Computed values

1. V3IrN [Pm-3m]: MACE-MPA-0 (machine-learned potential) unit cell volume (Z = 1) 60.33 Å³, volume per atom 12.07 Å³
2. SnSiO3 [Cmcm]: r²SCAN unit cell volume (Z = 4) 234.6 Å³
3. ZrIn2Ga [I4/mmm]: LDA volume of the unit cell (Z = 2) 156.6 Å³, volume per atom 19.57 Å³
4. monoclinic Sn<sub>4</sub>MgSe<sub>5</sub> [C2/m]: PBEsol unit cell volume 507.6 Å³, number of atoms in the cell 20
5. MgCd2SnO4 [R3m]: PET-OMat-S (machine-learned potential) unit-cell volume (hexagonal axes, 24 atoms) 395.1 Å³
6. rhombohedral Sb<sub>2</sub>Te<sub>3</sub> [R-3c]: r2SCAN-L conventional cell volume (hexagonal axes, 30 atoms) 1100 Å³
7. Sr2Ag4Al3 [Fmmm]: r²SCAN volume of the conventional unit cell (Z = 4) 775.8 Å³
8. trigonal TaTi<sub>2</sub>S<sub>5</sub>Se [P3m1]: HSE06+D3(BJ) cell volume 163.9 Å³, number of atoms in the cell 9
9. BiAsTe [Pnma]: PET-OMAD-S (machine-learned potential) unit cell volume 339.6 Å³, number of atoms in the cell 12
10. monoclinic Ti<sub>2</sub>FeO<sub>4</sub> [C2/c]: r2SCAN+U volume of the conventional unit cell (28 atoms) 318.4 Å³
11. tetragonal Zn<sub>2</sub>Pb<sub>3</sub>Te<sub>5</sub> [I-4m2]: BLYP volume of the unit cell (20 atoms) 876.5 Å³
12. monoclinic RhNb [P2/m]: PET-OMat-S (machine-learned potential) cell volume 96.28 Å³, number of formula units Z 3
13. TaNb3Ir5Ga [P2/m]: LDA unit-cell volume 300.2 Å³, number of formula units Z 2, volume per atom 15.01 Å³
14. orthorhombic Mo<sub>3</sub>NbTaAl [Cmm2]: PET-OMat-S (machine-learned potential) unit-cell volume 197.5 Å³, number of formula units Z 2
15. orthorhombic MoSmO<sub>3</sub> [Cmcm]: r2SCAN+U cell volume V (20 atoms) 249.6 Å³, volume per atom 12.48 Å³
16. Hf5TiTe6 [P-62m]: r2SCAN+rVV10+SOC unit cell volume 273.9 Å³, number of formula units Z 1
17. monoclinic ordered Ba<sub>0.125</sub>Ca<sub>0.875</sub>Ge<sub>2</sub>O<sub>5</sub> [Cm]: r2SCANh cell volume (128 atoms) 1403 Å³
18. monoclinic MnTe [P2<sub>1</sub>/m]: r2SCAN+rVV10 unit cell volume (12 atoms) 331.7 Å³
19. cubic PtZrGe [F-43m]: PBE (remark: doubtful) conventional cell volume 238.7 Å³, number of atoms in the cell 12
20. orthorhombic B<sub>3</sub>PN<sub>2</sub> [Cmcm]: r2SCAN+rVV10 cell volume V (Z = 4) 269.5 Å³
21. tetragonal PtTiSr<sub>2</sub>O<sub>6</sub> [I4/m]: r²SCAN unit cell volume (Z = 2) 243.4 Å³
22. tetragonal IrHfCa [P4/nmm]: PET-OMat-S (machine-learned potential) conventional cell volume 148.1 Å³, number of formula units Z 2
23. rhombohedral Co<sub>3</sub>Si<sub>2</sub> [R-3m]: PBEsol volume of the unit cell (hexagonal axes) 345.8 Å³, number of atoms in the cell 30
24. 3R graphite (C): rev-vdW-DF2 volume of the conventional unit cell (hexagonal axes) 52.51 Å³, number of atoms in the cell 6, volume per atom 8.752 Å³